Calculated properties

Q: What does DFT-r2SCAN give for Sc4PdIn12 in Im-3m?
A: The perceptual lightness L* is 83, the a* coordinate in CIELAB color space is 0.00, the b* (CIELAB color) is 3 and the chroma in the CIE L*a*b* colour space is 3.

Q: What does DFT-r2SCAN give for Ba5Ta4O15 in P-3m1 (+2% biaxial strain in the (0001) plane)?
A: The lowest optical-branch frequency at the BZ center (negative for an imaginary mode) is 55.18 cm-1, the one-third of the trace of the high-frequency dielectric tensor is 4.364, the long-wavelength refractive index n∞ averaged over polarisation directions is 2.089 and the ne − no is -0.128.

Task: estimate the DFT-r2SCAN result for double perovskite LiSm2OsO6.
Answer: average vibrational frequency of the lithium atoms 339 cm-1, average vibrational frequency of the samarium atoms 133 cm-1, average vibrational frequency of the osmium atoms 194 cm-1 and average vibrational frequency of the oxygen atoms 428 cm-1

Task: estimate the SevenNet-0 (machine-learned potential) result for the Sr-Ca-Zn-Ga compound SrCaZnGa in F-43m, #216.
Answer: lowest optical-branch frequency at the BZ center (negative for an imaginary mode) 50.16 cm-1

Q: What does DFT-r2SCAN give for chalcopyrite Ga0.5Al0.5P (remark: signs depend on the cell's orientation)?
A: The Pockels coefficient r41 is -1.12 pm/V and the Pockels coefficient r63 is -1.12 pm/V.

Q: What does r²SCAN+D3(BJ)-ATM give for VSi5C6 in P3m1, #156?
A: The magnetic moment is 0.08 μB/atom.

Task: estimate the r²SCAN+rVV10 shifted to the HSE06 gap result for Cs3NdAc2Se6 (cesium neodymium actinium selenide) in C2/m, #12.
Answer: long-wavelength refractive index 2.20, ion-clamped dielectric constant 4.83, RI at 589 nm 2.32, static electronic birefringence 0.076, birefringence at 589 nm 0.103 and Abbe number (νd) 12

Task: estimate the HSE06+D3 result for (NO2)7Pd(NO)(PF6)8 in Pm, #6.
Answer: theoretical VBM–CBM gap 2.67 eV